First-principles data

| Compound | Symmetry | Functional | Remark | Result |
|---|---|---|---|---|
| rhombohedral AlGa3InP5 | R3m, #160 | PBE | - | unit-cell volume (hexagonal axes) 657.7 Å³; number of atoms in the cell 30; volume per atom 21.92 Å³ |
| triclinic Mo4SrBa3O16 | P1, #1 | PBEsol | - | unit-cell volume 380.6 Å³; number of formula units Z 1 |
| tetragonal Al8Mn4Sc | I4/mmm, #139 | r2SCAN | - | unit-cell volume 389.5 Å³; number of formula units Z 2; volume per atom 14.98 Å³ |
| monoclinic Cu4PbBaO6 | C2/m, #12 | SevenNet-0 (machine-learned potential) | - | unit-cell volume (24 atoms) 357.0 Å³; volume per atom 14.88 Å³ |
| hexagonal SnNiO2 | P63/mmc, #194 | LDA | not the ground state; doubtful | unit-cell volume 97.19 Å³; number of formula units Z 2 |
| trigonal TiAlNS2 | P-3m1, #164 | r2SCAN+rVV10 | - | unit-cell volume 1226 Å³; number of atoms in the cell 80; volume per atom 15.32 Å³ |
| monoclinic In4PN2Sb | Pm, #6 | SevenNet-0 (machine-learned potential) | doubtful: it relaxed to a cell whose proportions differ from the given one's by over 8% | unit-cell volume (8 atoms) 178.0 Å³ |
| tetragonal Mg3Ir2Fe | P4/mmm, #123 | BEEF-vdW | not the ground state | unit-cell volume (6 atoms) 93.22 Å³; volume per atom 15.54 Å³ |
| monoclinic C6H4BClF3NO2 | C2/c, #15 | rVV10 | - | unit-cell volume 1662 Å³; number of atoms in the cell 144; volume per atom 11.54 Å³ |
| Ti2RuO | P-6m2 | r2SCAN | - | unit-cell volume (4 atoms) 49.36 Å³ |
| tetragonal NbEuK2O4S | P4/nmm, #129 | r2SCAN | - | unit-cell volume (Z = 2) 355.7 Å³ |
| Pt2Co5Cu | Cmmm | MACE-MPA-0 (machine-learned potential) | - | unit-cell volume 198.2 Å³; number of atoms in the cell 16 |
| tetragonal InSc2N3 | I4mm, #107 | r2SCAN | - | unit-cell volume 2205 Å³; number of formula units Z 24 |
| orthorhombic Zn2AuLaGe | Fmm2, #42 | HSE06 | - | unit-cell volume (20 atoms) 408.8 Å³; volume per atom 20.44 Å³ |
| descloizite (PbZnVO5H) | - | r2SCAN+U | - | unit-cell volume 432.7 Å³; number of formula units Z 4; volume per atom 12.02 Å³ |
| orthorhombic Nb2Sn2O7 | Pbcn, #60 | HSE06 | - | unit-cell volume 676.3 Å³; number of atoms in the cell 44 |
| tetragonal Ti2PbSrO6 | P4mm, #99 | MACE-MPA-0 (machine-learned potential) | - | unit-cell volume 127.4 Å³; number of formula units Z 1 |
| tetragonal CuPdLaSi2 | I-4m2, #119 | LDA | - | unit-cell volume (10 atoms) 168.6 Å³ |
| tetragonal AuPt2Rh | P4mm, #99 | r2SCAN | - | unit-cell volume 62.16 Å³; number of atoms in the cell 4 |
| tetragonal SnRh4NiFe2 | I4/mmm, #139 | r2SCAN | - | unit-cell volume 222.6 Å³; number of formula units Z 2 |
| trigonal Bi2Mg2Ca | P-3m1, #164 | LDA | - | unit-cell volume (5 atoms) 141.8 Å³; volume per atom 28.37 Å³ |
| tetragonal Ga2ZnS4 | I-42m, #121 | r2SCAN | - | unit-cell volume (14 atoms) 291.2 Å³; volume per atom 20.80 Å³ |
| monoclinic PbSrTl2I6 | C2/m, #12 | PET-MAD-S 1.6 (machine-learned potential) | - | unit-cell volume 859.5 Å³; number of atoms in the cell 20 |
| ramsayite (Ti2Na2Si2O9) | - | r2SCAN | - | unit-cell volume (Z = 4) 658.2 Å³ |